First-principles data

compound, space group, theory, result
Cd2Na3NpSe6, "C2/m, #12", r2SCAN+rVV10, cohesive energy of the solid 3.40 eV per atom; mass per unit volume 5.76 g/cc; formation energy with SOC -1.140 eV per atom
CuThI, P-3m1, r2SCAN+rVV10, cohesive energy of the solid 4.71 eV per atom; mass per unit volume 7.95 g/cc; formation energy with SOC -0.732 eV per atom
I6Na2NpRb, "R3, #146", r2SCAN+rVV10, cohesive energy of the solid 3.14 eV per atom; mass per unit volume 4.43 g/cc; formation energy with SOC -1.427 eV per atom
SrY, "P4/nmm, #129", r2SCAN meta-GGA, cohesive energy of the solid 2.83 eV per atom; mass per unit volume 3.37 g/cc